DFT results

Ni2O(BO3) [Pnma] by r2SCAN+U shifted to the HSE06 gap => calculated onset energy in excess of the band gap Eg 0.01 eV, direct absorption edge (α = 10 μm⁻¹) 1.45 eV, direct optical absorption coefficient α at λ = 589 nm 34 per μm, theoretical maximum power conversion efficiency of a 0.5 μm thick solar cell from direct absorption 32.5 %
rhombohedral Cs2CeFe2O6 [R-3m, #166] by r2SCAN+U shifted to the HSE06 gap => calculated onset energy in excess of the band gap Eg 0.08 eV, direct absorption edge (α = 10 μm⁻¹) 3.48 eV, direct optical absorption coefficient α at λ = 589 nm 0.00 per μm, theoretical maximum power conversion efficiency of a 0.5 μm thick solar cell from direct absorption 6.9 %
monoclinic Na3Np2TaN6 [C2/m, #12] by r2SCAN shifted to the HSE06 gap => calculated onset energy in excess of the band gap Eg 0.14 eV, direct absorption edge (α = 10 μm⁻¹) 0.75 eV, direct optical absorption coefficient α at λ = 589 nm 8.6 per μm, theoretical maximum power conversion efficiency of a 0.5 μm thick solar cell from direct absorption 16.7 %
monoclinic RuI3Br [P21/m, #11] by r2SCAN+rVV10 shifted to the HSE06 gap => calculated onset energy in excess of the band gap Eg 0.32 eV, direct absorption edge (α = 10 μm⁻¹) 1.16 eV, direct optical absorption coefficient α at λ = 589 nm 30 per μm, theoretical maximum power conversion efficiency of a 0.5 μm thick solar cell from direct absorption 18.0 %
C12H8Hg2I4N6 [P-1] by r2SCAN+rVV10 shifted to the HSE06 gap => calculated onset energy in excess of the band gap Eg 0.10 eV, direct absorption edge (α = 10 μm⁻¹) 3.62 eV, direct optical absorption coefficient α at λ = 589 nm 1.9 per μm, theoretical maximum power conversion efficiency of a 0.5 μm thick solar cell from direct absorption 19.0 %
triclinic C11H10Cl2N2O4 [P-1, #2] by r2SCAN+rVV10 shifted to the HSE06 gap => calculated onset energy in excess of the band gap Eg 0.01 eV, direct absorption edge (α = 10 μm⁻¹) 3.25 eV, direct optical absorption coefficient α at λ = 589 nm 0.00 per μm, theoretical maximum power conversion efficiency of a 0.5 μm thick solar cell from direct absorption 2.4 %
tetragonal Cs2PaSeI5 [I4mm, #107] by r2SCAN+rVV10 shifted to the HSE06 gap => calculated onset energy in excess of the band gap Eg 0.23 eV, direct absorption edge (α = 10 μm⁻¹) 3.20 eV, direct optical absorption coefficient α at λ = 589 nm 0.00 per μm, theoretical maximum power conversion efficiency of a 0.5 μm thick solar cell from direct absorption 6.1 %
rhombohedral Li4NdTm3Se8 [R-3m, #166] by r2SCAN shifted to the HSE06 gap (remark: 4f levels left out) => calculated onset energy in excess of the band gap Eg 0.97 eV, direct absorption edge (α = 10 μm⁻¹) 3.51 eV, direct optical absorption coefficient α at λ = 589 nm 0.00 per μm, theoretical maximum power conversion efficiency of a 0.5 μm thick solar cell from direct absorption 3.8 %